r2SCAN+rVV10 run on Fr₂NaMnAs₂ (space group Ibam) finished: magnetization M = 0.67 μ_B/atom
r2SCAN+rVV10 run on R-3m Bi2Se3(0001) on I-42m Cu2CdGeTe4(110) finished: W_sep = 0.28 J m⁻², shortest interatomic distance across the interface = 2.38 Å
r2SCAN+rVV10 run on RbAgZrCl6 (space group P-31c) finished: VB1–VB2 splitting = 0.00 eV
r2SCAN+rVV10 run on MgInPuCl₆ (space group P3̄1c) finished: electron effective mass m_n* (density of states) = 13 m0, conduction band effective density of states N_c at 300 K = 1.2e+21 cm⁻³, energy difference from the first conduction band to the next with the same spin = 0.00 eV, energy separation to the opposite-spin conduction band minimum = 1.66 eV, hole DOS effective mass = 22 m0, effective density of states in the valence band at 300 K = 2.6e+21 cm⁻³
r2SCAN+rVV10 run on Ba₄InO₂ (space group Ima2) finished: formation energy = -1.77 eV per atom
r2SCAN+rVV10 run on HfNbS2Te2 (space group P3m1) finished: single-crystal elastic constant C33 = 40.41 GPa, single-crystal elastic constant C44 = 12.36 GPa, Poisson's ratio from the Hill-averaged bulk and shear moduli = 0.219
r2SCAN with HSE06 band edges run on Ag₂MgGeO₄ (space group I4̄), cobalt-for-magnesium substitution (remark: further charges may be stable) finished: emission FWHM at 300 K for hole capture in charge state 0 = 0.45 eV
r2SCAN+rVV10 run on gold diantimonide (AuSb₂) (space group Cmcm) finished: DOS(E_F) = 0.42 per eV per atom